DFT results

formula  symmetry  theory  shear modulus G [GPa]  Young's modulus E [GPa]  Poisson's ratio  volumetric mass density [g/cm^3]  modulus of hydrostatic compression [GPa]  universal elastic anisotropy index
Nb2Mo2C3  C2/m  r2SCAN  124  316  0.27  8.10  214  1.7